DFT results

## Cu2AgMo in Pmm2, #25
LDA results
volume of the unit cell (4 atoms): 54.00 Å³
volume per atom: 13.50 Å³

## KS in P-62m
LDA results
unit cell volume: 334.0 Å³
number of atoms in the cell: 12

## SnAuCdLi in F-43m, #216
PBEsol results
volume of the unit cell (Z = 4): 300.1 Å³
volume per atom: 18.76 Å³

## Sn2ZnPdBa in I-4m2, #119
r2SCAN results
cell volume V: 253.1 Å³
number of atoms in the cell: 10

## PdW31 in Fm-3m, #225
r2SCAN results
volume of the conventional unit cell (Z = 4): 2033 Å³

## IrCoN4I3 in Cmmm, #65
r2SCAN results
conventional cell volume: 1611 Å³
number of atoms in the cell: 36

## Bi2SSe2 in C2/m, #12
LDA results
unit-cell volume (Z = 4): 538.4 Å³
volume per atom: 26.92 Å³

## Mg4Sr3Ba in Im-3m, #229
PET-OMAD-S (machine-learned potential) results
conventional cell volume: 577.6 Å³
number of formula units Z: 2

## MgKAs in P4/nmm, #129
r2SCAN results
volume of the conventional unit cell: 161.0 Å³
number of formula units Z: 2

## InLi5Se4 in Pmmn, #59
r²SCAN+rVV10 results
cell volume V (Z = 2): 438.4 Å³
volume per atom: 21.92 Å³

## Ga4Al3P7 in R3m
PET-OMat-S (machine-learned potential) results
unit cell volume (hexagonal axes, Z = 3): 876.5 Å³

## Ga5InP3As3 in P3m1, #156
r2SCAN results
unit cell volume (Z = 1): 268.4 Å³

## defect stannite In2HgTe4
r²SCAN+rVV10 results
unit-cell volume (14 atoms): 489.3 Å³
volume per atom: 34.95 Å³

## Au4Ge in P4/nbm, #125
HSEsol results
volume of the unit cell (10 atoms): 179.0 Å³

## C30H37NO6 in P1, #1
r²SCAN+rVV10 results
unit cell volume: 600.9 Å³
number of atoms in the cell: 74

## Co3Ga3O8 in R-3m
r2SCAN results
volume of the unit cell (hexagonal axes, 42 atoms): 427.1 Å³

## Hg3MgS4 in P3m1, #156
r²SCAN+D3(BJ) results
conventional cell volume: 198.4 Å³
number of formula units Z: 1
volume per atom: 24.81 Å³

## Bi2Ni2LaMg in P-3m1, #164
HSE06 results
unit-cell volume: 128.0 Å³
number of atoms in the cell: 6

## GaCo2Fe8 in C2/m, #12
r2SCAN results
unit cell volume: 258.3 Å³
number of atoms in the cell: 22

## pre-perovskite PbTiO3 in I4/m
PBEsol results
unit-cell volume (40 atoms): 578.4 Å³

## Ca3GeS in Imma, #74
PBEsol results
volume of the conventional unit cell: 550.8 Å³
number of formula units Z: 4

## Bi2DyTl3S6 in C2/m, #12
r²SCAN+rVV10 results
unit-cell volume: 633.8 Å³
number of atoms in the cell: 24
volume per atom: 26.41 Å³

## Mn3VAg4O8 in P2/m, #10
PBE+U results
volume of the conventional unit cell: 209.3 Å³
number of formula units Z: 1

## Ir5In2B4 in Cm
r2SCAN results
unit cell volume (22 atoms): 294.4 Å³

## RhTa2H2 in I4/mmm, #139
r2SCAN results
unit-cell volume (Z = 2): 108.1 Å³
volume per atom: 10.81 Å³

## BaHfSe3 in P-1
r2SCAN results
volume of the conventional unit cell (Z = 2): 291.5 Å³

## CaAuAl in P4/nmm
OFR2 results
unit-cell volume: 129.8 Å³
number of formula units Z: 2
volume per atom: 21.63 Å³

## C28H22O2S4 in P21/c
r²SCAN+D3(BJ)-ATM results
volume of the conventional unit cell: 1196 Å³
number of formula units Z: 2

## Cu3YP in I4mm, #107
mBEEF results
volume of the unit cell (10 atoms): 151.7 Å³
volume per atom: 15.17 Å³

## Ni3AuN in Pm-3m
PBEsol results
cell volume V: 53.95 Å³
number of atoms in the cell: 5

## Cu2MgSr in P4/mmm, #123
PBEsol results
volume of the conventional unit cell (4 atoms): 80.14 Å³

## ZrNiCu4 in F-43m
EAM (force field) results
cell volume: 305.9 Å³
number of formula units Z: 4